Calculated properties

Within DFT-r2SCAN, ZnBeS₂ (space group Pmn2₁, No. 31) is found to have a modulus of rigidity of 49 GPa and a Young's modulus of elasticity of 124 GPa. Ni8Ge2B3 (space group Pmmn) was studied in DFT-r2SCAN, where its resistivity–mean free path product along the worst axis equals 29.1 ×10⁻¹⁶ Ω m². half-Heusler ErPtBi was studied in optB86b-vdW+U, where its magnetization M equals 1.0 μ_B/atom. Within evGW@r2SCAN, stannite-type Cu₂CdSiTe₄ (+3% biaxial (110) strain at constant perpendicular cell length) is found to have a theoretical Eg (direct) of 0.684 eV.